crystal  space group  system  theory  remark  result
Er3Si5 on Si(110), with segregated B  -  -  r2SCAN with HSE06 band edges  this method failed its lab check; 4f levels left out  Schottky barrier height for electrons 0.62 eV; Schottky barrier height for holes 0.50 eV
cubic FrMnF3  Pm-3m, no. 221  -  r2SCAN+U  -  distance between the nearest manganese and fluorine atoms 2.19 angstrom; distance between the nearest francium and fluorine atoms 3.10 angstrom
rhombohedral MgFeScO4  R3m, no. 160  -  r2SCAN+U  -  magnetic moment per atom 0.00 μ_B/atom
monoclinic Sr3As2F  C2/c, no. 15  -  r2SCAN+rVV10  -  enthalpy of formation -2.01 eV per atom
rhombohedral MgNi9In2  R-3m, no. 166  -  r2SCAN  -  average Bader charge of Mg 1.64 e; average Bader charge of Ni -0.31 e; average Bader charge of In 0.58 e
Ca4In2O  I41/amd  Sr substituting for Ca (13-fold site), 1 in 16  r2SCAN  -  lattice constant a 4.935 angstrom; unit cell dimension c 27.82 angstrom; mean shortest interatomic distance from the doping site 2.492 angstrom; change in average atomic volume 1.366 %
tetragonal BaAl2Te4  P4/nbm, no. 125  Te_Al defect, 2d site at (0.75, 0.25, 0.5)  r2SCAN+rVV10 with HSE06 band edges  -  unpaired-spin count for q = +2 1; unpaired-spin count for q = +1 0.00; unpaired-spin count for q = 0 1; unpaired-spin count for q = -1 0.00; unpaired-spin count for q = -2 1
tetragonal ScRh2Sb  P4/mmm, no. 123  -  r2SCAN  -  Sc 3d partial density of states at the Fermi level per eV per Sc atom 0.48; Rh 4d partial density of states at the Fermi level per eV per Rh atom 0.75; Sb 5s partial density of states at the Fermi level per eV per Sb atom 0.080; Sb 5p partial density of states at the Fermi level per eV per Sb atom 0.45
monoclinic Pd2Pt4Au  C2/m, no. 12  -  r2SCAN  -  V/N 15.4 Å3/atom
tetragonal NaLaVO4  P4/nmm, no. 129  uniaxial [001] strain of -0.75%  r2SCAN  not the ground state  strain averaged over the two transverse directions 0.272 %
trigonal IrSF  P3m1, no. 156  -  r2SCAN and r2SCAN+rVV10  -  largest ω_LO among the polar modes 473 cm-1
hexagonal Tm5NiPb3  P6_3/mcm, no. 193  -  r2SCAN  -  ρλ product along the least favorable axis 33.9 ×10⁻¹⁶ Ω m²
Mo3Si4  I4/mmm  -  r2SCAN  -  second-order elastic constant C11 381 GPa; second-order elastic constant C12 144 GPa; second-order elastic constant C13 134 GPa; second-order elastic constant C33 467 GPa; second-order elastic constant C44 212 GPa; second-order elastic constant C66 210 GPa
rhombohedral Sr2Mg15Zn2  R-3m, no. 166  -  r2SCAN  -  unscreened free-carrier plasma energy ħω_p 3.81 eV; minimum principal-axis bare plasma energy ħω_p,min 3.52 eV; energy of the lowest plasmon mode 10.33 eV; localised surface plasmon Q factor (−ε_1/ε_2) for 633 nm light 1.4; solar absorptance α_s (opaque) 20 %; luminous transmittance of a 10 nm thick film 23 %
SrIn5  P6/mmm  -  r2SCAN  -  width of the hyperbolic frequency range 0.00 eV; average interband ε₂ between 800 and 2500 nm 71
MoP2O8  P21212  -  r2SCAN + SOC  -  spin-splitting energy ΔE (VB) 8 meV; spin-orbit-induced spin splitting in the conduction band 16 meV; linear spin-splitting coefficient of the conduction band 0.15 eV Å